- C2H6Zn [P21/c], at 0.5 GPa: rVV10 wavenumber of the lowest-lying optical phonon at the Brillouin zone centre (negative if imaginary) 57.94 1/cm